| Compound | Space group | Case | expt. | Method | Remark | Result |
|---|---|---|---|---|---|---|
| ZrS<sub>2</sub> | P6<sub>3</sub>mc | - | ZrS2 (phase not stated): band gap 1.68 eV (single crystal, 298 K, indirect, E perpendicular to c, optical transmission) | HSE | - | calculated band gap 1.8 eV |
| EuCu2Ge2 | Fmmm | - | - | r²SCAN | - | net magnetic moment 1.3 μB/atom |
| Ba<sub>2</sub>SiS<sub>4</sub> | P2<sub>1</sub>/m | - | - | LDA | doubtful: it includes the strain energy of another functional's geometry | formation energy -1.8 eV/atom |
| Cu<sub>2</sub>MgAlTe<sub>4</sub> | I-42m | - | - | r2SCAN+rVV10 | - | width of hyperbolic range 0.00 eV; mean interband ε2 from 800 to 2500 nm 3.7 |
| pyrochlore Yb<sub>2</sub>Ge<sub>2</sub>O<sub>7</sub> | - | - | - | r2SCAN and HSE06 | - | static dielectric constant 15 |
| CrCo<sub>7</sub> | P-6m2 | - | - | LDA | doubtful | orbital moment of the most magnetic element -0.002 μB; Poisson's ratio (Hill average) 0.270; longitudinal speed of sound in a polycrystal 6.915 km/s; transverse speed of sound in a polycrystal 3.881 km/s; elastic Debye temperature 598.6 K |
| BaSm<sub>2</sub>O<sub>3</sub> | P-3m1 | - | - | r²SCAN | - | density of states within about 0.2 eV of the Fermi level 0.855 states/eV per atom; spin polarisation near the Fermi level 82.42 %; largest spin moment on one atom 5.433 μB |
| MnSnVO<sub>6</sub> | P2/c | - | - | r2SCAN+U+rVV10 | the magnetic order is undecided | largest atomic moment 3.96 μB; magnetisation 0.49 T; lead of parallel spins over the best other order 0.0 meV per magnetic atom |
| PrBi2O4Br | P4/mmm | - | - | r2SCAN+SOC | - | undoped Seebeck coefficient (900 K) -495 μV/K |
| Sc<sub>3</sub>InCN | P-3m1 | - | - | r²SCAN | - | elastic constant (C11) 209 GPa; elastic constant (C12) 87.0 GPa; elastic constant (C13) 35.6 GPa; elastic constant (C33) 202 GPa; elastic constant (C44) 51.9 GPa; elastic constant (C14) -3.9 GPa |
| Mg<sub>0.125</sub>Zn<sub>0.875</sub>TiO<sub>3</sub> | R-3 | random substitutional alloy | - | HSE | - | calculated band gap 4.8 eV |
| Rb2CuAuCl2Br4 | I4/mmm | at 0.5 GPa | - | PBE0 | - | calculated band gap 1.7 eV |
| HfTa<sub>2</sub>C<sub>2</sub> | Immm | - | - | r²SCAN | - | formation energy -0.8 eV/atom |
| DyS | Fm-3m | - | - | r²SCAN | - | mean Bader charge (Dy) 1.65 e; mean Bader charge (S) -1.65 e |
| SrPtAl<sub>4</sub> | Cmcm | - | - | r²SCAN | - | field gradient Vzz (Sr) 4.86 ×10²¹ V/m²; field gradient's asymmetry (Sr) 0.19; quadrupole coupling size (Sr) 35.9 MHz; highest NQR line (Sr) 5.96 MHz |
| A15 Cr<sub>3</sub>Ga | - | - | - | MS2 | - | spin moment of Cr 1.12 μB |
| NaYMgWO<sub>6</sub> | P2<sub>1</sub> | mobile holes (h⁺) | - | r2SCAN+SOC | The holes are so heavy that they may hop rather than move in bands, which the calculation assumes | Seebeck coefficient at 900 K (doping 1e+18 per cm³) 874 μV/K; Seebeck coefficient at 900 K (doping 1e+19 per cm³) 676 μV/K; Seebeck coefficient at 900 K (doping 1e+20 per cm³) 477 μV/K; Seebeck coefficient at 900 K (doping 1e+21 per cm³) 279 μV/K |
| LaYRu2Zn | Imm2 | - | - | r²SCAN | - | states at the Fermi level per eV per atom of its element (La 5d) 0.29; states at the Fermi level per eV per atom of its element (La 4f) 0.056; states at the Fermi level per eV per atom of its element (Y 4d) 0.30; states at the Fermi level per eV per atom of its element (Ru 4d) 0.73; states at the Fermi level per eV per atom of its element (Zn 3d) 0.018 |
| KIn<sub>2</sub>TiCl<sub>6</sub> | P-1 | - | - | r2SCAN+U+rVV10 | - | effective density of valence states at 300 K 7.4e+19 per cm³; distance to the next valence band of its spin 0.78 eV; distance to the valence top of the other spin 0.78 eV |
| Fe<sub>6</sub>V<sub>12</sub>O<sub>35</sub> | P1 | - | - | r2SCAN+U | - | formation energy -2.2 eV/atom |
| Cr2GaN | P63/mmc | (10-13) surface | - | r²SCAN | - | surface energy 1.7 J/m2 |
| RbCa2NpBr8 | P2/m | - | - | r2SCAN+rVV10 | - | net magnetic moment 0.0 μB/atom |
| GeTiSe<sub>3</sub> | R-3 | 2D form, thickness of 2 layers | - | rVV10 | doubtful: the cells may differ in a second way, such as a distortion that only some of them made, so their differences needn't come from the stated change | cleavage energy 0.0 J/m2 |
| Ba<sub>4</sub>BiSbO<sub>8</sub> | Cmmm | - | - | HSE | - | electronic permittivity 4.22; refractive index 2.05; birefringence 0.027; reflectance below the gap 0.119; electronic polarisability 30.6 Å³ per formula unit |